Calculated properties

MgCd₄O₅ (I4̄) | HSE06 | volume of the conventional unit cell 305.8 Å³ | number of formula units Z 2
ZnGaAsO (Pca2₁) | SevenNet-l3i5 (machine-learned potential) | volume of the conventional unit cell (Z = 4) 277.4 Å³ | volume per atom 17.34 Å³
W₂CoAl₃ (R3̄m) | SevenNet-l3i5 (machine-learned potential) | volume of the conventional unit cell (hexagonal axes) 248.3 Å³ | number of atoms in the cell 18
bismuth telluride (Bi₂Te₃) (R3̄m) | PBE | volume of the conventional unit cell (hexagonal axes, 15 atoms) 553.6 Å³
HfZr₃O₈ (C222) | r2SCAN | volume of the conventional unit cell 341.8 Å³ | number of formula units Z 2
Re₃CoIr (Cmcm) | r2SCAN | volume of the conventional unit cell 274.8 Å³ | number of atoms in the cell 20 | volume per atom 13.74 Å³
Mg3In4Bi5 (C2/m) | r²SCAN+rVV10 | volume of the conventional unit cell 686.2 Å³ | number of formula units Z 2
Bi2S2Se (R-3m) | vdW-DF3-opt2 | volume of the conventional unit cell (hexagonal axes) 402.6 Å³ | number of formula units Z 3 | volume per atom 26.84 Å³
Al₂BN₃ (C2) | r2SCAN | volume of the conventional unit cell 1507 Å³ | number of formula units Z 26
Ni (Fm-3m) | PBEsol | volume of the conventional unit cell 41.53 Å³ | number of atoms in the cell 4
AlIn₂GaN₄ (I4̄) | MACE-MPA-0 (machine-learned potential) | volume of the conventional unit cell (16 atoms) 212.8 Å³
Ga₄Al₂As₅Sb (P3m1) | PET-OMat-S (machine-learned potential) | volume of the conventional unit cell (Z = 1) 297.9 Å³ | volume per atom 24.83 Å³